Computed values

Task: estimate the r2SCAN+rVV10 result for 56.8ZrO2-18.3Al2O3-24.9HfO2 glass (mol%) (remark: a learned potential made the glass).
Answer: harmonic lattice specific heat CV at 500 K 0.523 kJ/(kg K) and harmonic lattice specific heat CV at 600 K 0.544 kJ/(kg K)

Q: What does r2SCAN+rVV10 give for 54.5Nb2O5-10.7Ta2O5-13.2ZnO-21.5TeO2 glass (mol%) (remark: a learned potential made the glass)?
A: The harmonic lattice specific heat CV at 500 K is 0.508 kJ/(kg K) and the harmonic lattice specific heat CV at 600 K is 0.526 kJ/(kg K).

Task: estimate the r2SCAN+rVV10 result for Sb33Te35Se32 glass (remark: a learned potential made the glass).
Answer: harmonic lattice specific heat CV at 500 K 0.224 kJ/(kg K) and harmonic lattice specific heat CV at 600 K 0.225 kJ/(kg K)

Task: estimate the r2SCAN+rVV10 result for Ge20Sb14Se66 glass (remark: a learned potential made the glass).
Answer: harmonic lattice specific heat CV at 100 K 0.208 kJ/(kg K), harmonic lattice specific heat CV at 150 K 0.247 kJ/(kg K), harmonic lattice specific heat CV at 200 K 0.266 kJ/(kg K), harmonic lattice specific heat CV at 250 K 0.277 kJ/(kg K), harmonic lattice specific heat CV at 300 K 0.283 kJ/(kg K) and harmonic lattice specific heat CV at 400 K 0.289 kJ/(kg K)